Calculated properties

Within DFT (r2SCAN), La2Au3Al4Ge in P-4m2 is found to have a net magnetic moment of 0.00 μB/formula unit. triclinic Na2Ni(C3H2O3N3)4·6H2O in P-1 was studied in r2SCAN+rVV10, where its net magnetic moment equals 0.00 μB/formula unit. cubic Cr2InS4 in Fd-3m was studied in DFT (r2SCAN), where its net magnetic moment equals 6.80 μB/formula unit. monoclinic Ni8Co4Fe in C2/m was studied in AM05, where its net magnetic moment equals 14.37 μB/formula unit.